Al1 In3 La12 in P4/mmm by r²SCAN -> hull distance 15 meV/atom, atomization energy per atom 3.97 eV/atom, density of states at the Fermi level 1.32 per eV per atom, γ_bare 49.9 mJ/(mol K²), mass density 6.55 g/cc
O16 Sr1 V4 Y3 in P-4m2 by r²SCAN -> hull distance 81 meV/atom, atomization energy per atom 6.35 eV/atom, density of states at the Fermi level 0.33 per eV per atom, γ_bare 18.7 mJ/(mol K²), mass density 4.08 g/cc
Bi1 In1 S2 in R3m by r2SCAN+rVV10 -> lattice vibrational entropy at 50 K 34.0 J/(mol K), lattice vibrational entropy at 100 K 76.4 J/(mol K), lattice vibrational entropy at 200 K 135.6 J/(mol K), lattice vibrational entropy at 298 K 173.2 J/(mol K), lattice vibrational entropy at 600 K 241.6 J/(mol K), lattice vibrational entropy at 1000 K 292.0 J/(mol K)
Ni2 Pd1 Sn1 in P4/mmm by PBEsol+DMFT -> Sommerfeld constant 7.788 mJ/(mol K²)
Ag4 Au4 Sr3 in Immm by r²SCAN -> hull distance 40 meV/atom, atomization energy per atom 3.27 eV/atom, density of states at the Fermi level 0.32 per eV per atom, γ_bare 8.2 mJ/(mol K²), mass density 9.12 g/cc, formation enthalpy with spin-orbit coupling -0.488 eV/atom
Cr1 Se4 Te1 in P2/m by r2SCAN+rVV10 -> lattice vibrational entropy at 50 K 25.8 J/(mol K), lattice vibrational entropy at 100 K 78.6 J/(mol K), lattice vibrational entropy at 200 K 162.6 J/(mol K), lattice vibrational entropy at 298 K 218.4 J/(mol K), lattice vibrational entropy at 600 K 320.4 J/(mol K), lattice vibrational entropy at 1000 K 396.0 J/(mol K)
Mn2FeCo in I-4m2 by PBEsol+DMFT -> Sommerfeld constant 32.704 mJ/(mol K²)
NbMoGaC in P63mc by r²SCAN -> hull distance 52 meV/atom, atomization energy per atom 6.00 eV/atom, density of states at the Fermi level 0.53 per eV per atom, γ_bare 5.04 mJ/(mol K²), mass density 8.12 g/cc
Al10 Fe4 Ni5 in I4/m by r2SCAN, harmonic, at constant volume -> constant-volume heat capacity at 298 K (r2SCAN, harmonic approximation) 412 J/(mol K)
orthorhombic-I ZrO2 in Pbca by r²SCAN -> lattice vibrational entropy at 50 K 1.8 J/(mol K), lattice vibrational entropy at 100 K 9.6 J/(mol K), lattice vibrational entropy at 200 K 30.9 J/(mol K), lattice vibrational entropy at 298 K 51.0 J/(mol K), lattice vibrational entropy at 600 K 95.7 J/(mol K), lattice vibrational entropy at 1000 K 132.0 J/(mol K); vs observed: ZrO2 (phase not stated): standard entropy 50.4 J/(mol K) (298 K)
B3 Er1 Mo1 in P21/m by r²SCAN -> hull distance 0.0 meV/atom, density of states at the Fermi level 0.20 per eV per atom, γ_bare 2.40 mJ/(mol K²), mass density 8.69 g/cc
Ag1 As1 Se3 in Cmce by PET-MAD, harmonic, on a structure that the potential relaxed and DFT didn't -> first phononic band gap edge ratio from a machine-learned interatomic potential (upper/lower, 1 when there is no gap) 1.24, EZP (ML potential) 22.7 meV/atom, vibrational entropy at 298 K from a machine-learning potential 226.5 J/(mol K)
Al5 Fe2 Ti1 in I4/mmm by r²SCAN -> hull distance 22 meV/atom, atomization energy per atom 4.32 eV/atom, density of states at the Fermi level 0.47 per eV per atom, γ_bare 8.88 mJ/(mol K²), mass density 4.33 g/cc
Co5 V3 in Cmmm by r²SCAN -> hull distance 68 meV/atom, atomization energy per atom 4.75 eV/atom, density of states at the Fermi level 0.86 per eV per atom, γ_bare 16.16 mJ/(mol K²), mass density 7.92 g/cc
Ni2 Si1, (100) thin film, about 8 Å thick, with Pt for the outermost Ni by PBEsol+DMFT -> Sommerfeld constant 2.232 mJ/(mol K²)
Cu1 K1 Te1 in P63/mmc by GGA-PBEsol -> entropy (298.15 K) 129.30 J/(mol K)